EuDyCuS3 in Pnma, orthorhombic | r2SCAN+rVV10 | cell volume (24 atoms) 499.7 Å³
defect chalcopyrite HgGa2S4 | r2SCAN+D3(BJ) | cell volume V 316.2 Å³ | number of atoms in the cell 14
rh-In2O3 | r²SCAN | volume of the conventional unit cell (hexagonal axes) 382.5 Å³ | number of atoms in the cell 30
RbPdThS3 in P21/m, monoclinic | r2SCAN+rVV10 | unit cell volume 331.2 Å³ | number of atoms in the cell 12 | volume per atom 27.60 Å³
Sr2Zn4AlGaGe2 in Amm2, orthorhombic | PET-OMat-S (machine-learned potential) | conventional cell volume 418.4 Å³ | number of atoms in the cell 20
LiLa3Ag4 in Im-3m, cubic | PBEsol | conventional cell volume 393.9 Å³ | number of atoms in the cell 16
Sc7V9O24 in P1, triclinic | r2SCAN+U | cell volume 442.0 Å³ | number of atoms in the cell 40 | volume per atom 11.05 Å³
HfZrTi2C2N2 in C2/m, monoclinic | r²SCAN | unit cell volume 356.3 Å³ | number of formula units Z 4
Mg2SnGe2O8 in C2/m, monoclinic | WC | unit-cell volume (Z = 2) 293.8 Å³
CsNaMgSe2 in P-4m2, tetragonal | PBEsol | cell volume 159.2 Å³ | number of atoms in the cell 5 | volume per atom 31.83 Å³
rock-salt ZnTe | r²SCAN | unit cell volume (Z = 4) 187.4 Å³
GdBi4O8 in Cm, monoclinic | r²SCAN | volume of the conventional unit cell 425.6 Å³ | number of formula units Z 2
CdO in Pm-3n, cubic | AM05 | conventional cell volume (12 atoms) 242.2 Å³
CsIrS2 in P-3m1, trigonal | MS1 | unit cell volume (Z = 1) 91.40 Å³ | volume per atom 22.85 Å³
Ba3La4Te8 in C2/m | r2SCAN+rVV10 | volume of the conventional unit cell (Z = 2) 1192 Å³
InAl6P2As5 in Imm2, orthorhombic | r²SCAN | unit-cell volume (Z = 2) 640.4 Å³
BaSr2(BO3)2 in C2/m, monoclinic | r²SCAN | unit-cell volume 319.4 Å³ | number of atoms in the cell 22
In12V3ReO28 in Imm2, orthorhombic | r2SCANh | cell volume V 1056 Å³ | number of formula units Z 2
Sr2LaTaO6 in C2/m | PBEsol | unit cell volume (Z = 2) 299.3 Å³ | volume per atom 14.97 Å³
PbSc2SnO6 in R32, rhombohedral | PBEsol | cell volume V (hexagonal axes, 30 atoms) 387.7 Å³ | volume per atom 12.92 Å³
CCl3F in Pnma | PET-MAD-S 1.6+D3(BJ) (machine-learned potential) | volume of the unit cell (20 atoms) 450.3 Å³
Ti2Zr2N in P4/mmm, tetragonal | PBEsol | cell volume V 79.52 Å³ | number of atoms in the cell 5
CePdBi in F-43m | SevenNet-l3i5 (machine-learned potential) | unit cell volume (12 atoms) 324.6 Å³
LuMn5Bi6 in P-3m1, trigonal | r²SCAN | unit-cell volume 338.9 Å³ | number of atoms in the cell 12